Simulation summary

cubic perovskite BaO3Pa by DFT-r2SCAN → volume of the conventional unit cell (Z = 1) 90.55 Å³
Ca3YTe4 (Cmmm) by r2SCAN+rVV10 → volume of the conventional unit cell 493.6 Å³, number of atoms in the cell 16
AsPRu (Pmn21) by DFT-PBE → volume of the conventional unit cell 95.61 Å³, number of atoms in the cell 6, volume per atom 15.94 Å³
zinc-blende InSb (F-43m) by DFT-PBEsol → volume of the conventional unit cell 277.4 Å³, number of atoms in the cell 8
AlCo3 (P-6m2) by DFT-PBEsol → volume of the conventional unit cell 44.33 Å³, number of formula units Z 1
PtSi2 (Fm-3m) by OFR2 → volume of the conventional unit cell 191.2 Å³, number of formula units Z 4, volume per atom 15.93 Å³
AuCu2In2NiZr2 (P-4m2) by HSE12s+SOC → volume of the conventional unit cell 135.2 Å³, number of formula units Z 1, volume per atom 16.90 Å³
NOY2 (R-3m) by MACE-MPA-0 (machine-learned potential) → volume of the conventional unit cell (hexagonal axes) 172.8 Å³, number of formula units Z 3